DFT results

DFT-r2SCAN predicts that AlBaN7O2Si5 (P1) has a powder d of 1.90 pm/V, a largest d with pump and harmonic polarised alike of 3.11 pm/V and a Miller ratio of 0.090 pm/V.

DFT-r2SCAN gives BaAl2SiS6 (P1) a powder d of 6.29 pm/V, a largest d with pump and harmonic polarised alike of 9.51 pm/V and a Miller ratio of 0.129 pm/V.

DFT-r2SCAN predicts that Mg2Sn2As3P (C2) has a powder d of 76.1 pm/V, a largest d with pump and harmonic polarised alike of 107 pm/V and a Miller ratio of 0.137 pm/V.

DFT-r2SCAN gives lanthanum fluoride selenide (P-6m2) a powder d of 20.5 pm/V, a largest d with pump and harmonic polarised alike of 29.7 pm/V and a Miller ratio of 0.185 pm/V.

DFT-r2SCAN predicts that Ca7FNbO17Si4 (Pc) has a powder d of 0.20 pm/V, a largest d with pump and harmonic polarised alike of 0.28 pm/V and a Miller ratio of 0.026 pm/V.

DFT-r2SCAN gives Al10O16Zn (R3m) a powder d of 0.08 pm/V, a largest d with pump and harmonic polarised alike of 0.19 pm/V and a Miller ratio of 0.009 pm/V.

DFT-r2SCAN gives lisitsynite (BKO6Si2) a powder d of 0.12 pm/V, a largest d with pump and harmonic polarised alike of 0.17 pm/V and a Miller ratio of 0.040 pm/V.

DFT-r2SCAN predicts that AlF6GaZn (P312) has a powder d of 0.16 pm/V, a largest d with pump and harmonic polarised alike of 0.23 pm/V and a Miller ratio of 0.061 pm/V.